La2Pd6In (P-3m1); DFT-r2SCAN; shear modulus: 30.9 GPa; Young's modulus: 84.5 GPa; Poisson ratio: 0.37; density: 9.48 g/cm³; hydrostatic bulk modulus: 104 GPa; universal anisotropy index: 0.85
tetragonal Pb$_{2}$BrClF$_{2}$ (P4/nmm, No. 129); r2SCAN+rVV10; shear modulus: 21 GPa; Young's modulus: 56 GPa
La2ScAu2 (P4/mbm); DFT-r2SCAN; shear modulus: 15.2 GPa; Young's modulus: 42.5 GPa; Poisson ratio: 0.40; density: 8.82 g/cm³; hydrostatic bulk modulus: 68.2 GPa; universal anisotropy index: 1.9
rhombohedral SrGa$_{2}$Ge$_{2}$As$_{2}$ (R-3m, No. 166); r2SCAN+rVV10; shear modulus: 46 GPa; Young's modulus: 112 GPa
orthorhombic BaY$_{2}$Se$_{4}$ (Pnma, No. 62); r2SCAN+rVV10; shear modulus: 30.1 GPa; Young's modulus: 76.6 GPa; Poisson ratio: 0.27; density: 5.21 g/cm³; hydrostatic bulk modulus: 56.2 GPa; universal anisotropy index: 0.11; vs measured: density = 5.23 g/cm³ (CaFe2O4 type, pycnometric)
tetragonal RbMg$_{4}$As$_{3}$ (P4/mmm, No. 123); DFT-r2SCAN; shear modulus: 16.4 GPa; Young's modulus: 41.3 GPa
tetragonal Cu$_{2}$GaAlSe$_{4}$ (I-4, No. 82); DFT-r2SCAN; shear modulus: 32 GPa; Young's modulus: 83 GPa
monoclinic Mg$_{2}$TaPt$_{3}$Sb$_{3}$ (Cc, No. 9); DFT-r2SCAN; shear modulus: 54.9 GPa; Young's modulus: 143 GPa; Poisson ratio: 0.30; density: 10.5 g/cm³; hydrostatic bulk modulus: 122 GPa; universal anisotropy index: 0.18